First-principles data

Within r²SCAN+rVV10 with HSE06 band edges, monolayer MoSSe (Se side down) on PdTe2 (remark: this method failed a lab check: a barrier's change between two contacts, against spectra) is found to have an electron barrier of 1.077 eV and a hole barrier of 0.87 eV. Within r²SCAN with HSE06 band edges, the 3C-SiC (110)–NbPt<sub>2</sub> interface (remark: this method failed its lab check) is found to have an electron barrier of 0.66 eV and a hole barrier of 1.56 eV.